Crystal & Symmetry & System & Theory & Result \\
\hline
LaYNi$_4$In$_2$ & P$\bar{6}$m2, no. 187 & - & GGA-PBEsol & lowest optical phonon frequency at Γ (imaginary shown as negative) 70.41 1/cm; basal-plane ρ$_e$-ph at 300 K 18.53 μΩ-cm; 300 K lattice-scattering resistivity along c 44.13 μΩ-cm; λ$_e$-ph 0.355; mean free path l$_e$ of conduction electrons at 300 K 6.028 nm \\
FeNi$_3$Al$_4$ & P4/mmm, no. 123 & (100) in-plane biaxial strain of -2.4% & GGA-PBEsol & lowest optical phonon frequency at Γ (imaginary shown as negative) 127.2 1/cm \\
CaLa$_2$C(0001) slab & P$\bar{3}$m1, no. 164 & terminated by Ca over La & r²SCAN & workfunction 3.36 eV \\
Hf$_2$PdAg$_3$ & P4mm, no. 99 & - & r²SCAN & D(E$_F$) 0.26 per eV per atom \\